DFT results

| Compound | Symmetry | Theory | Result | expt. |
|---|---|---|---|---|
| intermetallic Ca$_{3}$LaPt$_{4}$ | P4/mmm | DFT (r2SCAN) | E$_{hull}$ 38 meV atom⁻¹; cohesive energy 5.13 eV atom⁻¹; N(E$_{F}$) 0.31 per eV per atom; bare Sommerfeld coefficient 5.84 mJ/(mol K²); mass per unit volume 9.92 g/cm³; formation energy with SOC -0.958 eV atom⁻¹ | - |
| LuNbB4 | P6/mmm | DFT (r2SCAN) | E$_{hull}$ 0.0 meV atom⁻¹; cohesive energy 6.79 eV atom⁻¹; N(E$_{F}$) 0.15 per eV per atom; bare Sommerfeld coefficient 2.22 mJ/(mol K²); mass per unit volume 8.63 g/cm³ | - |
| palladium gold telluride (PdAu$_{2}$Te$_{4}$) | Imma | r²SCAN+rVV10 | E$_{hull}$ 108 meV atom⁻¹; cohesive energy 3.24 eV atom⁻¹; N(E$_{F}$) 0.52 per eV per atom; bare Sommerfeld coefficient 8.54 mJ/(mol K²); mass per unit volume 8.83 g/cm³; formation energy with SOC -0.089 eV atom⁻¹ | - |
| intermetallic Rh$_{3}$PdAl$_{4}$ | P4/mmm | DFT (r2SCAN) | E$_{hull}$ 24 meV atom⁻¹; cohesive energy 5.43 eV atom⁻¹; N(E$_{F}$) 0.31 per eV per atom; bare Sommerfeld coefficient 5.84 mJ/(mol K²); mass per unit volume 8.05 g/cm³ | - |
| L10 CoNi | P4/mmm | DFT (r2SCAN) | E$_{hull}$ 12 meV atom⁻¹; cohesive energy 4.70 eV atom⁻¹; N(E$_{F}$) 0.62 per eV per atom; bare Sommerfeld coefficient 2.92 mJ/(mol K²); mass per unit volume 9.19 g/cm³ | - |
| lanthanum copper selenide (La$_{2}$CuSe$_{4}$) | P2$_{1}$/m | r²SCAN+rVV10 | E$_{hull}$ 8 meV atom⁻¹; cohesive energy 5.10 eV atom⁻¹; N(E$_{F}$) 0.08 per eV per atom; bare Sommerfeld coefficient 1.26 mJ/(mol K²); mass per unit volume 6.35 g/cm³ | - |
| intermetallic Fe$_{4}$Ni$_{3}$Pt$_{4}$ | Immm | DFT (r2SCAN) | E$_{hull}$ 67 meV atom⁻¹; cohesive energy 5.25 eV atom⁻¹; N(E$_{F}$) 0.66 per eV per atom; bare Sommerfeld coefficient 17.1 mJ/(mol K²); mass per unit volume 13.67 g/cm³; formation energy with SOC -0.212 eV atom⁻¹ | - |
| intermetallic Y$_{12}$Co$_{5}$In | Immm | DFT (r2SCAN) | E$_{hull}$ 0.0 meV atom⁻¹; cohesive energy 4.36 eV atom⁻¹; N(E$_{F}$) 0.68 per eV per atom; bare Sommerfeld coefficient 28.8 mJ/(mol K²); mass per unit volume 5.47 g/cm³ | - |
| intermetallic Hf$_{2}$RhAu | P4/mmm | DFT (r2SCAN) | E$_{hull}$ 120 meV atom⁻¹; cohesive energy 6.05 eV atom⁻¹; N(E$_{F}$) 0.77 per eV per atom; bare Sommerfeld coefficient 7.20 mJ/(mol K²); mass per unit volume 14.9 g/cm³; formation energy with SOC -0.669 eV atom⁻¹ | - |
| intermetallic Hf$_{6}$FeIn$_{2}$ | P$\bar{6}$2m | DFT (r2SCAN) | E$_{hull}$ 16 meV atom⁻¹; cohesive energy 5.48 eV atom⁻¹; N(E$_{F}$) 0.85 per eV per atom; bare Sommerfeld coefficient 18.00 mJ/(mol K²); mass per unit volume 12 g/cm³; formation energy with SOC -0.192 eV atom⁻¹ | - |
| Co3Ni2Rh2 | C2/m | DFT (r2SCAN) | E$_{hull}$ 29 meV atom⁻¹; cohesive energy 4.90 eV atom⁻¹; N(E$_{F}$) 0.83 per eV per atom; bare Sommerfeld coefficient 13.72 mJ/(mol K²); mass per unit volume 10.05 g/cm³ | - |
| PtRhTe4 | P2/m | r²SCAN+rVV10 | E$_{hull}$ 2 meV atom⁻¹; cohesive energy 4.12 eV atom⁻¹; N(E$_{F}$) 0.26 per eV per atom; bare Sommerfeld coefficient 3.66 mJ/(mol K²); mass per unit volume 9.14 g/cm³; formation energy with SOC -0.448 eV atom⁻¹ | - |
| intermetallic Mg$_{7}$Al$_{13}$ | P$\bar{3}$m1 | DFT (r2SCAN) | E$_{hull}$ 35 meV atom⁻¹; cohesive energy 2.91 eV atom⁻¹; N(E$_{F}$) 0.31 per eV per atom; bare Sommerfeld coefficient 14.8 mJ/(mol K²); mass per unit volume 2.29 g/cm³ | - |
| Sb$_{11}$S$_{18}$ | P1 | r²SCAN+rVV10 | E$_{hull}$ 84 meV atom⁻¹; cohesive energy 3.19 eV atom⁻¹; N(E$_{F}$) 0.20 per eV per atom; bare Sommerfeld coefficient 13.3 mJ/(mol K²); mass per unit volume 4.32 g/cm³; formation energy with SOC -0.209 eV atom⁻¹ | - |
| Pd8Sn2B | Immm | DFT (r2SCAN) | E$_{hull}$ 77 meV atom⁻¹; cohesive energy 4.50 eV atom⁻¹; N(E$_{F}$) 0.35 per eV per atom; bare Sommerfeld coefficient 9.1 mJ/(mol K²); mass per unit volume 10.89 g/cm³; formation energy with SOC -0.358 eV atom⁻¹ | - |
| La$_{8}$As$_{3}$P$_{3}$N | R$\bar{3}$m | r²SCAN+rVV10 | E$_{hull}$ 70 meV atom⁻¹; cohesive energy 5.51 eV atom⁻¹; N(E$_{F}$) 0.40 per eV per atom; bare Sommerfeld coefficient 14.1 mJ/(mol K²); mass per unit volume 5.53 g/cm³ | - |
| intermetallic Sr$_{3}$Cu$_{2}$Ga$_{2}$ | Pbcm | DFT (r2SCAN) | E$_{hull}$ 55 meV atom⁻¹; cohesive energy 2.96 eV atom⁻¹; N(E$_{F}$) 0.52 per eV per atom; bare Sommerfeld coefficient 8.68 mJ/(mol K²); mass per unit volume 4.97 g/cm³ | - |
| intermetallic Ag$_{3}$Zn$_{4}$Ga$_{2}$ | P3m1 | DFT (r2SCAN) | E$_{hull}$ 70 meV atom⁻¹; cohesive energy 2.21 eV atom⁻¹; N(E$_{F}$) 0.26 per eV per atom; bare Sommerfeld coefficient 5.49 mJ/(mol K²); mass per unit volume 8.29 g/cm³ | - |
| CaAg2Ga2 | I4/mmm | DFT (r2SCAN) | E$_{hull}$ 49 meV atom⁻¹; cohesive energy 3.01 eV atom⁻¹; N(E$_{F}$) 0.48 per eV per atom; bare Sommerfeld coefficient 5.65 mJ/(mol K²); mass per unit volume 6.41 g/cm³ | - |
| In2Ga7 | P-31m | DFT (r2SCAN) | E$_{hull}$ 96 meV atom⁻¹; cohesive energy 2.65 eV atom⁻¹; N(E$_{F}$) 0.36 per eV per atom; bare Sommerfeld coefficient 7.74 mJ/(mol K²); mass per unit volume 6.46 g/cm³ | - |
| intermetallic YZr$_{2}$Co$_{9}$ | R$\bar{3}$m | DFT (r2SCAN) | E$_{hull}$ 35 meV atom⁻¹; cohesive energy 4.99 eV atom⁻¹; N(E$_{F}$) 1.07 per eV per atom; bare Sommerfeld coefficient 30.4 mJ/(mol K²); mass per unit volume 8.07 g/cm³ | - |
| BaPt2SnSb | P21/m | DFT (r2SCAN) | E$_{hull}$ 3 meV atom⁻¹; cohesive energy 4.74 eV atom⁻¹; N(E$_{F}$) 0.45 per eV per atom; bare Sommerfeld coefficient 5.35 mJ/(mol K²); mass per unit volume 10.55 g/cm³; formation energy with SOC -0.866 eV atom⁻¹ | - |
| lanthanum palladium gold arsenide (La$_{2}$PdAu$_{3}$As$_{4}$) | P$\bar{4}$m2 | DFT (r2SCAN) | E$_{hull}$ 125 meV atom⁻¹; cohesive energy 4.08 eV atom⁻¹; N(E$_{F}$) 0.30 per eV per atom; bare Sommerfeld coefficient 7.1 mJ/(mol K²); mass per unit volume 9.93 g/cm³; formation energy with SOC -0.724 eV atom⁻¹ | - |
| yttrium indium oxide (Y$_{3}$InO) | Pm$\bar{3}$m | DFT (r2SCAN) | E$_{hull}$ 14 meV atom⁻¹; cohesive energy 5.09 eV atom⁻¹; N(E$_{F}$) 0.58 per eV per atom; bare Sommerfeld coefficient 6.80 mJ/(mol K²); mass per unit volume 6.08 g/cm³ | - |
| yttrium palladium platinum silicide (YPdPt$_{2}$Si$_{2}$) | P$\bar{3}$m1 | DFT (r2SCAN) | E$_{hull}$ 40 meV atom⁻¹; cohesive energy 5.85 eV atom⁻¹; N(E$_{F}$) 0.30 per eV per atom; bare Sommerfeld coefficient 4.20 mJ/(mol K²); mass per unit volume 10.51 g/cm³; formation energy with SOC -1.020 eV atom⁻¹ | - |
| La$_{2}$RhIrAs$_{2}$O$_{2}$ | P$\bar{4}$m2 | DFT (r2SCAN) | E$_{hull}$ 0.0 meV atom⁻¹; cohesive energy 6.09 eV atom⁻¹; N(E$_{F}$) 0.38 per eV per atom; bare Sommerfeld coefficient 7.28 mJ/(mol K²); mass per unit volume 8.62 g/cm³; formation energy with SOC -2.108 eV atom⁻¹ | - |
| Ni3C | R-3c | DFT (r2SCAN) | E$_{hull}$ 76 meV atom⁻¹; cohesive energy 5.32 eV atom⁻¹; N(E$_{F}$) 0.67 per eV per atom; bare Sommerfeld coefficient 6.36 mJ/(mol K²); mass per unit volume 8.15 g/cm³ | Ni3C (trigonal, R-3c): density 7.957 g/cm³ |
| CrFeRh2 | I4/mmm | DFT (r2SCAN) | E$_{hull}$ 15 meV atom⁻¹; cohesive energy 4.94 eV atom⁻¹; N(E$_{F}$) 0.65 per eV per atom; bare Sommerfeld coefficient 6.12 mJ/(mol K²); mass per unit volume 9.83 g/cm³ | - |
| UNp2TaN4 | P2/m | DFT (r2SCAN) | E$_{hull}$ 25 meV atom⁻¹; cohesive energy 6.67 eV atom⁻¹; N(E$_{F}$) 0.55 per eV per atom; bare Sommerfeld coefficient 10.40 mJ/(mol K²); mass per unit volume 14.63 g/cm³; formation energy with SOC -1.518 eV atom⁻¹ | - |
| YRh2Zn | Fm-3m | DFT (r2SCAN) | E$_{hull}$ 39 meV atom⁻¹; cohesive energy 4.77 eV atom⁻¹; N(E$_{F}$) 0.51 per eV per atom; bare Sommerfeld coefficient 4.84 mJ/(mol K²); mass per unit volume 9.10 g/cm³ | - |
| Hf3ZrSb2P2 | P3m1 | DFT (r2SCAN) | E$_{hull}$ 0.0 meV atom⁻¹; cohesive energy 5.73 eV atom⁻¹; N(E$_{F}$) 0.22 per eV per atom; bare Sommerfeld coefficient 4.16 mJ/(mol K²); mass per unit volume 9.33 g/cm³; formation energy with SOC -1.152 eV atom⁻¹ | - |
| calcium manganese boride (CaMnB$_{4}$) | Pbam | DFT (r2SCAN) | E$_{hull}$ 10 meV atom⁻¹; cohesive energy 5.45 eV atom⁻¹; N(E$_{F}$) 0.14 per eV per atom; bare Sommerfeld coefficient 1.98 mJ/(mol K²); mass per unit volume 3.96 g/cm³ | - |